Computed values

formula  symmetry  method  average interband contribution to Im(ε) in the 800–2500 nm range
AmOI  No. 129  r2SCAN+rVV10  3.0
YNbPt6  P4/mmm  r2SCAN  28
Ta$_2$CuTe$_4$  No. 6  r2SCAN  16
CuAu2Zn  P4/mmm  r2SCAN  19
PtNi  No. 141  r2SCAN  56
Ga$_2$PdLa$_2$  No. 12  r2SCAN  38
BiAu$_5$Pd$_6$  No. 71  r2SCAN  44
Sn$_2$InSc$_2$  No. 127  r2SCAN  35
Ba3Pd2Sb3  Cmcm  r2SCAN+rVV10  13
Ga$_8$Ag$_3$Er$_3$  No. 71  r2SCAN  39
PdMoP$_2$  No. 194  r2SCAN  24
NdRu2Si2  I4/mmm  r2SCAN  20
Al$_4$Ga$_2$Hf$_3$  No. 12  r2SCAN  43
Fe$_3$V$_2$Si  No. 194  r2SCAN  51
Zn$_5$Mo  No. 65  r2SCAN  20
Pa$_3$B$_2$C$_4$  No. 71  r2SCAN  21
RuZr$_5$Sb$_2$  No. 140  r2SCAN  37
Sn$_4$Pd$_2$Y$_3$  No. 12  r2SCAN  25
ZnTi  No. 51  r2SCAN  26
CuTi$_2$Si$_4$  No. 63  r2SCAN  35
TaRuPt2  P4/mmm  r2SCAN  32
ZnZr$_5$Sb$_3$  No. 193  r2SCAN  38
Pd$_6$Ca$_2$Sb  No. 12  r2SCAN  35
Ni$_2$GdCaP$_2$  No. 194  r2SCAN  21